Calculated properties

[DFT-PBEsol] Ga5N3P2 in R3m: lowest Γ-point phonon frequency excluding acoustic modes (imaginary reported as negative) = 60.43 cm⁻¹
[PET-OMat-S (machine-learned potential)] Li2Sr2PBi in P-6m2: lowest Γ-point phonon frequency excluding acoustic modes (imaginary reported as negative) = 66.64 cm⁻¹
[DFT-PBEsol] Ce3P4 in R-3m: lowest Γ-point phonon frequency excluding acoustic modes (imaginary reported as negative) = 78.28 cm⁻¹
[DFT-PBEsol] In5NP2As2 in R3m, no. 160: lowest Γ-point phonon frequency excluding acoustic modes (imaginary reported as negative) = 31.08 cm⁻¹